DFT results

B1 NSc by WC -> unit-cell volume 89.33 Å³, number of atoms in the cell 8
AlMo<sub>4</sub>Se<sub>4</sub>Te<sub>4</sub> (#216) by r2SCAN -> unit-cell volume (Z = 4) 1245 Å³
cubic perovskite O<sub>3</sub>SiSr by r2SCAN -> unit-cell volume 48.95 Å³, number of formula units Z 1
AlO<sub>3</sub>Sn (#162) by HSE06 -> unit-cell volume 137.4 Å³, number of formula units Z 2
Ag<sub>3</sub>Bi<sub>2</sub>CsK<sub>2</sub> (#166) by PBE -> unit-cell volume (hexagonal axes) 846.2 Å³, number of atoms in the cell 24, volume per atom 35.26 Å³
ordered PbSe<sub>0.5</sub>Te<sub>0.5</sub> (#166) by PBE -> unit-cell volume (hexagonal axes, 12 atoms) 389.3 Å³
NaInCl4 (R-3m) by PBEsol+D3(BJ) -> unit-cell volume (hexagonal axes) 407.9 Å³, number of atoms in the cell 18
Cs<sub>2</sub>Cu<sub>2</sub>PaS<sub>4</sub> (#12) by r2SCAN+rVV10 -> unit-cell volume (18 atoms) 439.9 Å³
CuPt-ordered AsGa<sub>2</sub>P by GFN1-xTB (tight binding) -> unit-cell volume (hexagonal axes) 277.9 Å³, number of formula units Z 3
FeHf<sub>14</sub>O<sub>32</sub>Zr (#1) by r2SCAN -> unit-cell volume (Z = 1) 552.0 Å³, volume per atom 11.50 Å³
Co2ScSi2 (I4/mmm) by PBE -> unit-cell volume 136.6 Å³, number of atoms in the cell 10
B<sub>2</sub>Na<sub>2</sub>O<sub>5</sub>Zn (#15) by r2SCAN -> unit-cell volume 485.2 Å³, number of formula units Z 4